First-principles data

According to r2SCAN, Ba1 Cd2 Ge2 (No. 139) has a number of 5p electrons per barium atom in filled states of 6.0, a barium 5p band centre (filled states only, Fermi level at zero) of -14.28 eV, a number of 4d electrons per cadmium atom in filled states of 10, a cadmium 4d band centre (filled states only, Fermi level at zero) of -9.57 eV, a number of 4s electrons per germanium atom in filled states of 1.7 and a germanium 4s band centre (filled states only, Fermi level at zero) of -8.81 eV.
At the r2SCAN level, Ga1 La2 Pt4 Sn3 (No. 115) shows a number of 4s electrons per gallium atom in filled states of 1.2, a gallium 4s band centre (filled states only, Fermi level at zero) of -6.49 eV, a number of 4p electrons per gallium atom in filled states of 2.1, a gallium 4p band centre (filled states only, Fermi level at zero) of -3.10 eV, a number of 5s electrons per tin atom in filled states of 1.3 and a tin 5s band centre (filled states only, Fermi level at zero) of -8.04 eV.